Calculated properties

Q: What does PBEsol give for rock salt SnS (Fm-3m)?
A: The cell volume is 189.5 Å³ and the number of atoms in the cell is 8.

Q: What does r2SCAN give for NiIn3 (P4/nmm)?
A: The cell volume is 172.9 Å³, the number of formula units Z is 2 and the volume per atom is 21.61 Å³.

Q: What does MACE-MPA-0 (machine-learned potential) give for ZrPd2Ag (I4/mmm)?
A: The cell volume is 136.8 Å³ and the number of atoms in the cell is 8.

Q: What does r2SCAN give for Ba2CaC6O6N6 (R-3)?
A: The cell volume (hexagonal axes) is 778.7 Å³, the number of atoms in the cell is 63 and the volume per atom is 12.36 Å³.

Task: estimate the r²SCAN+rVV10 result for LiMoS2 (P-1).
Answer: cell volume (Z = 4) 243.7 Å³

Q: What does PBE give for V3Co3B (Fd-3m)?
A: The cell volume is 1261 Å³ and the number of formula units Z is 16.

Task: estimate the PET-MAD-S 1.6 (machine-learned potential) result for zinc-blende InP (F-43m).
Answer: cell volume 205.8 Å³, number of atoms in the cell 8 and volume per atom 25.72 Å³

Q: What does r2SCAN give for LaAgCuZn3 (Amm2)?
A: The cell volume is 216.6 Å³ and the number of atoms in the cell is 12.

Task: estimate the HISS result for W5Nb3 (P-4m2).
Answer: cell volume (8 atoms) 134.1 Å³

Task: estimate the r2SCAN result for TaWN2 (Pc).
Answer: cell volume 83.77 Å³, number of atoms in the cell 8 and volume per atom 10.47 Å³

Q: What does GFN1-xTB (tight binding) give for Al5PAs3Sb (Imm2)?
A: The cell volume is 444.4 Å³ and the number of formula units Z is 2.

Task: estimate the r2SCAN result for MnFeGa (P4/nmm).
Answer: cell volume (Z = 2) 79.86 Å³ and volume per atom 13.31 Å³

Q: What does PET-OMat-S (machine-learned potential) give for In6AlAs4Sb3 (R3m)?
A: The cell volume (hexagonal axes, Z = 3) is 1330 Å³.

Task: estimate the HSE06 result for VCu3 (Pm-3m).
Answer: cell volume 53.16 Å³, number of formula units Z 1 and volume per atom 13.29 Å³

Task: estimate the PBEsol result for ordered AlAs0.25Sb0.75 (P3m1).
Answer: cell volume 220.2 Å³ and number of atoms in the cell 8

Q: What does CHGNet 0.3.0+D3(BJ) (machine-learned potential) give for 3R-WS2 (R3m)?
A: The cell volume (hexagonal axes, Z = 3) is 159.2 Å³.

Task: estimate the AM05 result for WRu2Ni (P4/mmm).
Answer: cell volume 51.92 Å³, number of formula units Z 1 and volume per atom 12.98 Å³

Task: estimate the MS0 result for Sc2HfIn (P4/mmm).
Answer: cell volume (Z = 1) 90.74 Å³ and volume per atom 22.69 Å³

Task: estimate the PBEsol result for Bi2O2S (I4/mmm).
Answer: cell volume (10 atoms) 173.7 Å³

Q: What does r²SCAN+rVV10 give for TaV4H4 (I4/m)?
A: The cell volume (18 atoms) is 158.8 Å³.

Q: What does r2SCAN give for Tm2PtCu3 (R-3m)?
A: The cell volume (hexagonal axes) is 297.2 Å³ and the number of formula units Z is 3.

Task: estimate the PBEsol result for Sr3P2 (P-3m1).
Answer: cell volume (5 atoms) 147.2 Å³

Q: What does PBEsol give for HfTiMo2 (Fm-3m)?
A: The cell volume is 263.5 Å³ and the number of formula units Z is 4.

Q: What does LDA give for C15 ZrMo2 (Fd-3m)?
A: The cell volume is 419.8 Å³, the number of formula units Z is 8 and the volume per atom is 17.49 Å³.